When Ir7 Sc4 Si6 in Im$\bar{3}$m is calculated with DFT-r2SCAN, the net magnetic moment is 0.00 μB per formula unit.
We ran DFT-r2SCAN on Eu1 Ir1 Sb1 Zn2 in I4mm and found that its net magnetic moment is 0.00 μB per formula unit.
When Cr1 N2 Nb1 in R$\bar{3}$m is calculated with DFT (LDA) (remark: another spin order may be lower), the net magnetic moment is 1.63 μB per formula unit.
We ran DFT-r2SCAN on Ni2 P1 Pd1 in Cmcm and found that its net magnetic moment is 0.00 μB per formula unit.
When Rb3(OH)3·2H2O in Pm is calculated with DFT-PBEsol, the net magnetic moment is 0.00 μB per formula unit.
We ran DFT-r2SCAN on Al4 Cu3 Ga4 Ni1 in R$\bar{3}$m and found that its net magnetic moment is 0.00 μB per formula unit.
We ran DFT-r2SCAN on Hf1 Mn1 N2 in I4$_{1}$/amd and found that its net magnetic moment is 4.5 μB per formula unit.
When P3 Pt1 Te4 Y8 in R$\bar{3}$m is calculated with r2SCAN+rVV10, the net magnetic moment is 1.18 μB per formula unit.